First-principles data

When AlY₃Si₅ [I4₁md] (spin-orbit: if heavy) is calculated with linear response in r2SCAN, the r2SCAN e-ph coupling parameter λ (incl. SOC correction, if any) is 0.74.